La$_{2}$Ir$_{2}$Zn$_{3}$ (C2/m) by r2SCAN (remark: metallic, and in good metals electrons carry most of the heat) → B/G 2.76, longitudinal wave speed c$_{L}$ 3.80 km/s, shear wave velocity 1.88 km/s, average sound velocity 2.11 km/s, θ$_{Debye}$ 230 K, amorphous limit of the lattice thermal conductivity 0.57 W/(m K)
Heusler Pd2ZrAl (Fm-3m) by revTPSS → E$_{form}$ -0.80 eV atom⁻¹
melanothallite (Cu$_{2}$OCl$_{2}$) by r2SCAN → vibrational Helmholtz free energy at 50 K 44 meV per atom, vibrational Helmholtz free energy at 100 K 40 meV per atom, vibrational Helmholtz free energy at 200 K 24 meV per atom, vibrational Helmholtz free energy at 298 K -1 meV per atom, vibrational Helmholtz free energy at 600 K -119 meV per atom, vibrational Helmholtz free energy at 1000 K -334 meV per atom
BaAl2Ge2 (I4/mmm) by r2SCAN → barium electric field gradient (V$_{zz}$) -0.89 ×10²¹ V/m², asymmetry parameter of the electric field gradient at Ba 0.00, unsigned quadrupole coupling constant (QCC) of Ba 5.09 MHz, highest nuclear quadrupole resonance frequency of barium 2.54 MHz, aluminum electric field gradient (V$_{zz}$) -1.28 ×10²¹ V/m², asymmetry parameter of the electric field gradient at Al 0.00
Zr3TiB8 (Pmmm) by r2SCAN → E$_{form}$ -1.05 eV atom⁻¹
LaPrO2Br2 (P4mm) by r²SCAN+rVV10 shifted to the HSE06 gap (remark: 4f levels left out) → direct absorption onset at α = 1 μm⁻¹ 5.92 eV, calculated energy difference ΔE (absorption onset minus band gap) 0.59 eV, direct absorption onset at α = 10 μm⁻¹ 6.31 eV, direct optical absorption coefficient α at λ = 589 nm 0.00 per μm, theoretical maximum power conversion efficiency of a 0.5 μm thick solar cell from direct absorption 0.0 %
Li2MgTiO4 (C2) by HSE06 → E$_{form}$ -2.74 eV atom⁻¹
RuI$_{3}$Cl (Cmcm) by r²SCAN+rVV10 → ruthenium electric field gradient (V$_{zz}$) 7.19 ×10²¹ V/m², asymmetry parameter of the electric field gradient at Ru 0.31, unsigned quadrupole coupling constant (QCC) of Ru 79.9 MHz, highest nuclear quadrupole resonance frequency of ruthenium 23.6 MHz, chlorine electric field gradient (V$_{zz}$) 16.7 ×10²¹ V/m², asymmetry parameter of the electric field gradient at Cl 0.00
diamond cubic Si (Fd-3m), Te on Si's site next to a vacancy of Si by HSE06 (remark: another spin is within 0.1 eV) → total magnetisation (charge state 0) 2 μ_B
MoNi$_{6}$Ga (P4/mmm) by r2SCAN → electronic DOS at the Fermi energy 0.81 per eV per atom
KLaSiSe4 (P21), at 600 K by r²SCAN+rVV10 → cubic-to-harmonic force ratio in percent at classical thermal displacements 27, Γ$_{4ph}$ as a percentage of Γ$_{total}$ for heat-carrying phonons 18, wave-like tunneling share of κ$_{L}$ in percent 43
Sn (100) coating on YSi (111) (CrB structure) by r²SCAN+rVV10 (remark: this method failed its lab check) → work of separation 1.54 J m⁻², min(W$_{sep}$, 2γ_metal) 1.19 J m⁻², contact angle 0 deg
brannerite-type MgV$_{2}$O$_{6}$, O-site F (F$_\text{O}$), 4i, frac. coords. 0.35 0 0.89, growth conditions minimizing the defect's E$_{form}$ by r²SCAN with HSE06 band edges → charge-state +1 formation energy (E$_{F}$ at the VB maximum) -2.11 eV, charge-state 0 formation energy (E$_{F}$ at the VB maximum) 0.53 eV
Zn$_{2}$SnO$_{4}$ (P4$_{1}$22), Sn-site Al (Al$_\text{Sn}$) by r²SCAN with HSE06 band edges → (+/0) donor level below the conduction band 2.73 eV, (0/-) acceptor level above the valence band 1.26 eV, (0/-) acceptor level below the conduction band 2.00 eV
LaTiAg6 (Pmm2) by r2SCAN → magnetic moment 0.00 μB per atom
SnBi (C2/m) by r²SCAN+rVV10 → number of 5s electrons per tin atom in filled states 1.6, occupied Sn 5s band centre relative to E$_{F}$ -6.87 eV, number of 5p electrons per tin atom in filled states 2.4, occupied Sn 5p band centre relative to E$_{F}$ -3.08 eV, number of 6s electrons per bismuth atom in filled states 1.8, occupied Bi 6s band centre relative to E$_{F}$ -10.89 eV
V$_{7}$Sn (I4/mmm) by r2SCAN → nearest-neighbour spacing d(V–V) 2.56 Å, nearest-neighbour bond length d(V–Sn) 2.76 Å
Li2PrTbO2Se2 (P4mm) by r²SCAN shifted to the HSE06 gap → RI at 589 nm (polarization ⊥ c) 2.37, real part of the refractive index for E ∥ c at 589 nm 2.27
AcAlF$_{6}$ (R$\bar{3}$m) by r2SCAN → calculated E$_{gap}$ 8.53 eV
InAl$_{2}$NAs$_{2}$ (P3m1) by r²SCANh (remark: doubtful: the k-mesh, or the interpolation on it, may be too coarse) → calculated E$_{gap}$ 0.20 eV
BaVF$_{6}$ (R$\bar{3}$m) by PBEsol → shear modulus (VRH average) 19.03 GPa, E$_{VRH}$ 51.35 GPa, second-order elastic constant C$_{11}$ 89.26 GPa, second-order elastic constant C$_{12}$ 46.92 GPa, second-order elastic constant C$_{13}$ 31.57 GPa, second-order elastic constant C$_{33}$ 112.1 GPa
Ti$_{3}$V$_{5}$O$_{16}$ (Cm) by HSE06 → electronic part of the relative permittivity (ε$_{el}$) 5.78, refractive index 2.40, birefringence Δn 0.192, reflectance in the transparent region below the gap 0.170, electronic polarizability 38.5 Å³ per formula unit
Fr$_{3}$OsO$_{4}$ (I4/mmm) by HSE06 → calculated E$_{g}$ (direct) 1.75 eV
Ti$_{2}$TaAuC (P4/mmm) by r2SCAN → Curie point T$_{c}$ 81 K, magnetic ordering temperature in the mean-field approximation 98 K, Weiss temperature θ$_{W}$ 98 K, energy span of the magnon dispersion 177 meV